Q: What does r2SCAN give for In2Ti6Si2O(PO4)12 [R-3]?
A: The density is 3.08 g cm⁻³, the decomposition energy (negative if stable) is -5 meV/atom and the cohesive energy is 5.81 eV/atom.

Task: estimate the r2SCAN result for Sr3BiO5 [P1].
Answer: density 5.92 g cm⁻³, decomposition energy (negative if stable) 31 meV/atom and cohesive energy 4.85 eV/atom

Task: estimate the a learned potential result for a-Sb–Se (21 at.% Sb and 79 at.% Se) (remark: the network and its density may be an artifact of the potential).
Answer: density 4.818 g cm⁻³ and number density 32.984 atoms/nm³

Q: What does r2SCAN give for Dy3Co11B4 [P6/mmm]?
A: The density is 9.28 g cm⁻³.